Task: estimate the r²SCAN result for a Zr(Nb)^{×} center in ZrTiNbN3 (space group C2/c, #15) (36-atom cell).
Answer: mean radial displacement of the defect's first coordination shell (positive outward) 0.003 angstrom and maximum host-atom displacement 0.059 angstrom